Calculated properties

| Formula | Space group | Theory | Remark | Result |
|---|---|---|---|---|
| rhombohedral WMoN | R3m, rhombohedral | DFT (LDA) | - | unit cell volume (hexagonal axes) 105.0 Å³; number of formula units Z 3 |
| rhombohedral BiBO3 | R3, rhombohedral | r2SCAN+rVV10 | - | unit-cell volume (hexagonal axes) 195.9 Å³; number of atoms in the cell 15 |
| rhombohedral LaPdAuAg | R3m, rhombohedral | hybrid DFT (HSE06) | - | unit cell volume (hexagonal axes) 270.2 Å³; number of atoms in the cell 12 |
| InCrO3 | R3c | DFT (r2SCAN) | - | cell volume V (hexagonal axes) 329.1 Å³; number of atoms in the cell 30 |
| tetragonal Sr8Bi4OF2 | I4/mmm, tetragonal | DFT (r2SCAN) | - | unit cell volume 901.8 Å³; number of formula units Z 2 |
| CuVF7 | Imma | r2SCAN+U | - | volume of the conventional unit cell 508.7 Å³; number of formula units Z 4 |
| Ti2FePd9 | P4/mmm | EAM (force field) | - | volume of the conventional unit cell 181.6 Å³; number of formula units Z 1 |
| AlCu | R-3m | DFT-PBEsol | - | unit-cell volume (hexagonal axes) 79.92 Å³; number of formula units Z 3 |
| hexagonal Fe3Ge2B | P6/mmm, hexagonal | DFT (r2SCAN) | - | cell volume 153.5 Å³; number of atoms in the cell 12 |
| orthorhombic InSb | Cmcm, orthorhombic | SevenNet-0 (machine-learned potential) | doubtful | unit cell volume 720.4 Å³; number of formula units Z 12; volume per atom 30.02 Å³ |
| rhombohedral Pd2NiIn4 | R-3m, rhombohedral | SevenNet-l3i5 (machine-learned potential) | - | volume of the conventional unit cell (hexagonal axes, 21 atoms) 436.6 Å³ |
| BaAl2Te4 | I422 | PET-OMAD-S (machine-learned potential) | - | volume of the unit cell 476.7 Å³; number of formula units Z 2; volume per atom 34.05 Å³ |
| tetragonal TiNb3O | P4/nmm, tetragonal | DFT-PBEsol | - | volume of the unit cell 144.1 Å³; number of atoms in the cell 10 |
| monoclinic SrMgZn3O5 | Cm, monoclinic | rigid-ion Morse (force field) | - | volume of the unit cell 222.4 Å³; number of formula units Z 2 |
| eldfellite-type NaV(SO4)2 | - | r2SCAN+U | - | cell volume (24 atoms) 295.9 Å³; volume per atom 12.33 Å³ |
| tetragonal TaNbN | P4/nmm, tetragonal | DFT (r2SCAN) | - | cell volume V 79.38 Å³; number of atoms in the cell 6; volume per atom 13.23 Å³ |
| tetragonal SrPd2SiAs | I4mm, tetragonal | HSE12s | - | unit cell volume (10 atoms) 188.7 Å³ |
| cubic Cu4AuSb | F-43m, cubic | DFT (r2SCAN) | - | volume of the unit cell (24 atoms) 344.4 Å³; volume per atom 14.35 Å³ |
| cubic SrZrO3 | Pm-3m, cubic | optB86b-vdW | - | cell volume (5 atoms) 71.52 Å³ |
| orthorhombic BiNbO4 | Cmc21, orthorhombic | DFT (r2SCAN) | - | unit cell volume (24 atoms) 333.0 Å³ |
| monoclinic LuMoO4 | C2/c, monoclinic | r2SCAN+U | - | cell volume V 281.8 Å³; number of formula units Z 4 |
| monoclinic ordered CaPdAs0.5P0.5 | Cm, monoclinic | PET-OMat-S (machine-learned potential) | - | unit cell volume 254.3 Å³; number of atoms in the cell 12 |
| tetragonal MgSc2Ir | P4/mmm, tetragonal | DFT-PBEsol | - | volume of the conventional unit cell (Z = 1) 79.78 Å³ |
| orthorhombic ordered InP0.8As0.2 | Imm2, orthorhombic | GFN1-xTB (tight binding) | - | volume of the conventional unit cell (20 atoms) 537.3 Å³ |
| double perovskite Ba2YNbO6 | - | DFT (r2SCAN) | - | volume of the unit cell 605.3 Å³; number of formula units Z 4 |
| tetragonal YZnGa3 | I4mm, tetragonal | rVV10 | - | unit cell volume (10 atoms) 194.2 Å³ |
| WSe3 | Pm-3m | DFT-PBEsol | - | unit cell volume 116.4 Å³; number of atoms in the cell 4; volume per atom 29.10 Å³ |
| rhombohedral AgLaO2 | R-3m, rhombohedral | DFT (LDA) | - | cell volume (hexagonal axes, Z = 3) 174.4 Å³; volume per atom 14.53 Å³ |
| orthorhombic ZrRhPdCu | Pmmm, orthorhombic | DFT (r2SCAN) | - | conventional cell volume 60.22 Å³; number of formula units Z 1; volume per atom 15.06 Å³ |
| monoclinic Ni3Cu3Sn2 | Pm, monoclinic | PET-OMat-S (machine-learned potential) | - | unit cell volume (8 atoms) 108.5 Å³ |
| TeO3 | C2/m | HSE06+D3 | - | unit cell volume (16 atoms) 222.4 Å³ |
| orthorhombic Y3Te4 | Pbam, orthorhombic | DFT (r2SCAN) | - | unit cell volume (Z = 2) 478.5 Å³ |